First-principles data

Formula & Space group & Method & Result \\
\hline
Hf2IrGa & P2_1/m, no. 11 & r²SCAN & EFG Vzz (Ga) 10.0 ×10²¹ V/m²; (Vxx − Vyy)/Vzz at the Ga site 0.23; magnitude of the Ga quadrupole coupling constant 41.5 MHz; highest zero-field quadrupole resonance frequency of the Ga nuclei 20.9 MHz \\
Ta4GaC2As & P-6m2, no. 187 & r²SCAN & EFG Vzz (As) -1.01 ×10²¹ V/m²; (Vxx − Vyy)/Vzz at the As site 0.00; magnitude of the As quadrupole coupling constant 7.62 MHz; highest zero-field quadrupole resonance frequency of the As nuclei 3.81 MHz \\
Ag2ZnSbS4 & I-4, no. 82 & r²SCAN & EFG Vzz (Zn) -0.03 ×10²¹ V/m²; EFG Vzz (Sb) -1.16 ×10²¹ V/m²; (Vxx − Vyy)/Vzz at the Sb site 0.00; magnitude of the Sb quadrupole coupling constant 15.2 MHz; highest zero-field quadrupole resonance frequency of the Sb nuclei 4.56 MHz; EFG Vzz (S) 10.5 ×10²¹ V/m² \\
C10H15NO2S & P2_1, no. 4 & r²SCAN+rVV10 & EFG Vzz (N) 6.77 ×10²¹ V/m²; (Vxx − Vyy)/Vzz at the N site 0.67; magnitude of the N quadrupole coupling constant 3.35 MHz; highest zero-field quadrupole resonance frequency of the N nuclei 3.07 MHz; EFG Vzz (S) 3.34 ×10²¹ V/m²; (Vxx − Vyy)/Vzz at the S site 0.38 \\
beta-K2Hg3Ge2S8 & - & r²SCAN+rVV10 & EFG Vzz (K) -0.48 ×10²¹ V/m²; (Vxx − Vyy)/Vzz at the K site 0.79; magnitude of the K quadrupole coupling constant 0.703 MHz; highest zero-field quadrupole resonance frequency of the K nuclei 0.386 MHz; EFG Vzz (Ge) -3.62 ×10²¹ V/m²; (Vxx − Vyy)/Vzz at the Ge site 0.87 \\
ZnInAsSe & R3m, no. 160 & r²SCAN+rVV10 & EFG Vzz (Se) 2.13 ×10²¹ V/m²; (Vxx − Vyy)/Vzz at the Se site 0.00 \\
Hf6IrGa2 & P-62m, no. 189 & r²SCAN & EFG Vzz (Ga) 9.94 ×10²¹ V/m²; (Vxx − Vyy)/Vzz at the Ga site 0.00; magnitude of the Ga quadrupole coupling constant 41.1 MHz; highest zero-field quadrupole resonance frequency of the Ga nuclei 20.5 MHz \\
Sr2MgGa3Ge4 & P-4m2, no. 115 & r²SCAN & EFG Vzz (Sr) 0.34 ×10²¹ V/m²; (Vxx − Vyy)/Vzz at the Sr site 0.62; magnitude of the Sr quadrupole coupling constant 2.52 MHz; highest zero-field quadrupole resonance frequency of the Sr nuclei 0.407 MHz; EFG Vzz (Mg) -0.35 ×10²¹ V/m²; (Vxx − Vyy)/Vzz at the Mg site 0.00 \\
TlRaVS4 & P2_1/m, no. 11 & r²SCAN+rVV10 & EFG Vzz (Tl) 1.57 ×10²¹ V/m²; (Vxx − Vyy)/Vzz at the Tl site 0.67; EFG Vzz (Ra) -12.4 ×10²¹ V/m²; (Vxx − Vyy)/Vzz at the Ra site 0.53; EFG Vzz (V) -1.50 ×10²¹ V/m²; (Vxx − Vyy)/Vzz at the V site 0.20 \\
YFe2 & I4_1/amd, no. 141 & r²SCAN & EFG Vzz (Y) 2.80 ×10²¹ V/m²; (Vxx − Vyy)/Vzz at the Y site 0.00; EFG Vzz (Fe) -5.42 ×10²¹ V/m²; (Vxx − Vyy)/Vzz at the Fe site 0.36 \\
La6Al2SiS14 & P3, no. 143 & r²SCAN & EFG Vzz (Si) -0.67 ×10²¹ V/m²; (Vxx − Vyy)/Vzz at the Si site 0.00 \\
Mg2Ni2Al & C2/c, no. 15 & r²SCAN & EFG Vzz (Mg) 1.30 ×10²¹ V/m²; (Vxx − Vyy)/Vzz at the Mg site 0.85; magnitude of the Mg quadrupole coupling constant 6.26 MHz; highest zero-field quadrupole resonance frequency of the Mg nuclei 1.70 MHz; EFG Vzz (Ni) -3.51 ×10²¹ V/m²; (Vxx − Vyy)/Vzz at the Ni site 0.43 \\
Li2FeTeO6 & P1, no. 1 & r²SCAN+U & EFG Vzz (Fe) 0.89 ×10²¹ V/m²; (Vxx − Vyy)/Vzz at the Fe site 0.81; EFG Vzz (Te) -12.2 ×10²¹ V/m²; (Vxx − Vyy)/Vzz at the Te site 0.08 \\
Y6Mg23S & Fm-3m, no. 225 & r²SCAN & EFG Vzz (Y) 1.99 ×10²¹ V/m²; (Vxx − Vyy)/Vzz at the Y site 0.00; EFG Vzz (S) 0.00 ×10²¹ V/m² \\
CsK2InBi2 & Ibam, no. 72 & r²SCAN+rVV10 & EFG Vzz (Bi) -52.6 ×10²¹ V/m²; (Vxx − Vyy)/Vzz at the Bi site 0.42; magnitude of the Bi quadrupole coupling constant 537 MHz; highest zero-field quadrupole resonance frequency of the Bi nuclei 88.2 MHz \\
BaCu2Sb3 & I4/mmm, no. 139 & r²SCAN+rVV10 & EFG Vzz (Ba) 1.70 ×10²¹ V/m²; (Vxx − Vyy)/Vzz at the Ba site 0.00; magnitude of the Ba quadrupole coupling constant 9.70 MHz; highest zero-field quadrupole resonance frequency of the Ba nuclei 4.85 MHz \\
Cs2CaBr4 & I4/mmm & r²SCAN+rVV10 & EFG Vzz (Cs) -2.14 ×10²¹ V/m²; (Vxx − Vyy)/Vzz at the Cs site 0.00; magnitude of the Cs quadrupole coupling constant 0.178 MHz; highest zero-field quadrupole resonance frequency of the Cs nuclei 0.038 MHz; EFG Vzz (Ca) -0.40 ×10²¹ V/m²; (Vxx − Vyy)/Vzz at the Ca site 0.00 \\
Ti4ZnAlN2 & P-6m2 & r²SCAN & EFG Vzz (Zn) -9.76 ×10²¹ V/m²; (Vxx − Vyy)/Vzz at the Zn site 0.00; magnitude of the Zn quadrupole coupling constant 28.8 MHz; highest zero-field quadrupole resonance frequency of the Zn nuclei 8.64 MHz; EFG Vzz (Al) -4.15 ×10²¹ V/m²; (Vxx − Vyy)/Vzz at the Al site 0.00 \\
Sc2TiNi9 & P4/mmm & r²SCAN & EFG Vzz (Sc) 0.07 ×10²¹ V/m²; (Vxx − Vyy)/Vzz at the Sc site 0.00; magnitude of the Sc quadrupole coupling constant 0.354 MHz; highest zero-field quadrupole resonance frequency of the Sc nuclei 0.076 MHz; EFG Vzz (Ti) -0.32 ×10²¹ V/m²; (Vxx − Vyy)/Vzz at the Ti site 0.00 \\
FeRhAu & Cmcm & r²SCAN & EFG Vzz (Fe) 0.52 ×10²¹ V/m² \\
Ni4ZnSi & C2/m, no. 12 & r²SCAN & EFG Vzz (Zn) -2.02 ×10²¹ V/m²; (Vxx − Vyy)/Vzz at the Zn site 0.75; magnitude of the Zn quadrupole coupling constant 5.97 MHz; highest zero-field quadrupole resonance frequency of the Zn nuclei 1.65 MHz; EFG Vzz (Si) -2.13 ×10²¹ V/m²; (Vxx − Vyy)/Vzz at the Si site 0.76 \\
Ca5MoN5 & Pbcm & r²SCAN & EFG Vzz (Mo) -8.16 ×10²¹ V/m²; (Vxx − Vyy)/Vzz at the Mo site 0.83; magnitude of the Mo quadrupole coupling constant 4.34 MHz; highest zero-field quadrupole resonance frequency of the Mo nuclei 1.18 MHz \\
RbAg2As3Se6 & P2_1/c, no. 14 & r²SCAN+rVV10 & EFG Vzz (Rb) -0.83 ×10²¹ V/m²; (Vxx − Vyy)/Vzz at the Rb site 0.72; magnitude of the Rb quadrupole coupling constant 2.68 MHz; highest zero-field quadrupole resonance frequency of the Rb nuclei 1.45 MHz \\
Y2Pd6B & Fm-3m, no. 225 & r²SCAN & EFG Vzz (Y) 0.00 ×10²¹ V/m²; EFG Vzz (Pd) -7.14 ×10²¹ V/m²; (Vxx − Vyy)/Vzz at the Pd site 0.00; magnitude of the Pd quadrupole coupling constant 114 MHz; highest zero-field quadrupole resonance frequency of the Pd nuclei 34.2 MHz; EFG Vzz (B) 0.00 ×10²¹ V/m² \\
YTi2Pt2 & I4/mmm, no. 139 & r²SCAN & EFG Vzz (Y) 3.97 ×10²¹ V/m²; (Vxx − Vyy)/Vzz at the Y site 0.00; EFG Vzz (Ti) 1.69 ×10²¹ V/m²; (Vxx − Vyy)/Vzz at the Ti site 0.00; magnitude of the Ti quadrupole coupling constant 10.1 MHz; highest zero-field quadrupole resonance frequency of the Ti nuclei 2.17 MHz \\
Y12Co6Pb & Im-3, no. 204 & r²SCAN & EFG Vzz (Y) -4.66 ×10²¹ V/m²; (Vxx − Vyy)/Vzz at the Y site 0.25; EFG Vzz (Co) 6.21 ×10²¹ V/m²; (Vxx − Vyy)/Vzz at the Co site 0.85; magnitude of the Co quadrupole coupling constant 63.1 MHz; highest zero-field quadrupole resonance frequency of the Co nuclei 12.5 MHz \\
C16H24AgKN4O12 & I4/m, no. 87 & r²SCAN+rVV10 & EFG Vzz (N) -4.16 ×10²¹ V/m²; (Vxx − Vyy)/Vzz at the N site 0.21; magnitude of the N quadrupole coupling constant 2.05 MHz; highest zero-field quadrupole resonance frequency of the N nuclei 1.65 MHz \\
Ti8FeCu3 & P4/mmm & r²SCAN & EFG Vzz (Fe) 0.86 ×10²¹ V/m²; (Vxx − Vyy)/Vzz at the Fe site 0.00 \\
Zr2GaN & R3m, no. 160 & r²SCAN & EFG Vzz (Ga) -16.0 ×10²¹ V/m²; (Vxx − Vyy)/Vzz at the Ga site 0.00; magnitude of the Ga quadrupole coupling constant 66.2 MHz; highest zero-field quadrupole resonance frequency of the Ga nuclei 33.1 MHz; EFG Vzz (N) -0.12 ×10²¹ V/m²; (Vxx − Vyy)/Vzz at the N site 0.00 \\
GdVO3 & P-1, no. 2 & r²SCAN+U & EFG Vzz (Gd) 12.6 ×10²¹ V/m²; (Vxx − Vyy)/Vzz at the Gd site 0.15; magnitude of the Gd quadrupole coupling constant 386 MHz; highest zero-field quadrupole resonance frequency of the Gd nuclei 194 MHz; EFG Vzz (V) -6.81 ×10²¹ V/m²; (Vxx − Vyy)/Vzz at the V site 0.21 \\
RbLaP2S6 & P21/c & r²SCAN+rVV10 & EFG Vzz (Rb) 1.91 ×10²¹ V/m²; (Vxx − Vyy)/Vzz at the Rb site 0.23; magnitude of the Rb quadrupole coupling constant 6.18 MHz; highest zero-field quadrupole resonance frequency of the Rb nuclei 3.12 MHz; EFG Vzz (La) 3.85 ×10²¹ V/m²; (Vxx − Vyy)/Vzz at the La site 0.71 \\
Ti5Al2C2N & R-3m, no. 166 & r²SCAN & EFG Vzz (Al) -4.31 ×10²¹ V/m²; (Vxx − Vyy)/Vzz at the Al site 0.00; magnitude of the Al quadrupole coupling constant 15.3 MHz; highest zero-field quadrupole resonance frequency of the Al nuclei 4.58 MHz; EFG Vzz (C) 0.50 ×10²¹ V/m²; (Vxx − Vyy)/Vzz at the C site 0.00 \\